Simulation summary

When Ru7Si8 (space group R3) is calculated with a learned potential, on a structure that the potential relaxed and DFT didn't, the equilibrium volume V0 from ML force field relaxation only (no DFT relaxation) is 13.29 Å^3/atom, the MLFF formation energy E_form of the MLFF-optimised structure without DFT re-optimisation is -0.569 eV/atom and the MLIP energy above competing phases (MLIP-relaxed structure, no DFT relaxation) is 76 meV per atom.
We ran a learned potential, on a structure that the potential relaxed and DFT didn't on RhPdAs (space group F-43m) and found that its equilibrium volume V0 from ML force field relaxation only (no DFT relaxation) is 15.73 Å^3/atom, its MLFF formation energy E_form of the MLFF-optimised structure without DFT re-optimisation is -0.404 eV/atom and its MLIP energy above competing phases (MLIP-relaxed structure, no DFT relaxation) is 122 meV per atom.
We ran a learned potential, on a structure that the potential relaxed and DFT didn't on Sc₃Se₃S (space group Pm-3m) and found that its equilibrium volume V0 from ML force field relaxation only (no DFT relaxation) is 21.18 Å^3/atom, its MLFF formation energy E_form of the MLFF-optimised structure without DFT re-optimisation is -1.893 eV/atom and its MLIP energy above competing phases (MLIP-relaxed structure, no DFT relaxation) is 114 meV per atom.
We ran a learned potential, on a structure that the potential relaxed and DFT didn't on Lu3RuS6 (space group R3) and found that its equilibrium volume V0 from ML force field relaxation only (no DFT relaxation) is 21.40 Å^3/atom, its MLFF formation energy E_form of the MLFF-optimised structure without DFT re-optimisation is -1.730 eV/atom and its MLIP energy above competing phases (MLIP-relaxed structure, no DFT relaxation) is 207 meV per atom.